- trigonal Sc₃C₂ (space group P-3m1): PET-MAD-S 1.6 (machine-learned potential) (remark: doubtful: it relaxed to a cell whose proportions differ from the given one's by over 8%) volume per atom 15.5 Å³ per atom
- MnPd3Zn2 (space group P4/mmm): r2SCAN (ρλ)_max (worst transport axis) 22.4 ×10⁻¹⁶ Ω m²